Task: estimate the r2SCAN result for tetragonal NiCu5Be2 in P4/mmm, No. 123.
Answer: volume of the conventional unit cell 82.32 Å³ and number of formula units Z 1

Q: What does r2SCAN+rVV10 give for orthorhombic CsTaSeF4 in Ama2, No. 40?
A: The unit cell volume (28 atoms) is 637.0 Å³ and the volume per atom is 22.75 Å³.

Q: What does r2SCAN+rVV10 give for tetragonal BaCo2Sn2 in I4/mmm, No. 139?
A: The unit-cell volume is 231.6 Å³ and the number of atoms in the cell is 10.

Q: What does PET-MAD-S 1.6 (machine-learned potential) give for trigonal Hg4S3Se in P3m1, No. 156?
A: The unit-cell volume is 216.2 Å³ and the number of formula units Z is 1.

Task: estimate the r2SCAN result for CaPd2F8 in C2/m.
Answer: unit cell volume (22 atoms) 313.3 Å³ and volume per atom 14.24 Å³

Task: estimate the r2SCAN result for trigonal Sc5Ga7O18 in P31m, No. 157.
Answer: cell volume V (30 atoms) 323.4 Å³

Task: estimate the r2SCAN result for Cs2HgGeS4 in C2.
Answer: unit-cell volume (16 atoms) 501.8 Å³

Task: estimate the PBEsol result for cubic Po4S5O3 in P-43m, No. 215.
Answer: unit cell volume (Z = 1) 241.2 Å³ and volume per atom 20.10 Å³

Task: estimate the PBE result for triclinic Cs2In2(Te4O10)(TeO3)2 in P-1, No. 2.
Answer: unit-cell volume (26 atoms) 503.1 Å³

Q: What does SCAN+rVV10 give for CaMg2SeS2 in Immm?
A: The cell volume is 244.0 Å³ and the number of atoms in the cell is 12.

Task: estimate the r2SCAN+rVV10 result for Au(H5O2)(NO3)4·H2O in C2/c.
Answer: unit cell volume 1072 Å³ and number of formula units Z 4

Q: What does MACE-MPA-0+D3(BJ) (machine-learned potential) give for monoclinic ScSb3Se4Te2 in Pm, No. 6?
A: The conventional cell volume is 274.1 Å³ and the number of atoms in the cell is 10.